DFT results

With r2SCAN, we obtain for MgVCrCuZnSn [Cm] a magnetic moment of 0.00 μB per formula unit. With r²SCAN+rVV10, we obtain for Tl2CeP2S7 [P21/c] a net magnetic moment per f.u. of 1.00 Bohr magnetons.